## L12 FePt3 (Pm-3m), double counting: fixed, bands: r2scan, kelvin: 600
r2SCAN+DMFT at 600 K with a fixed double counting, paramagnetic, with an assumed rate for phonons results
remark: with mostly assumed scattering
ρ_DMFT(600 K): 44 μΩ-cm
DFT+DMFT thermopower S(600 K): 14 μV K⁻¹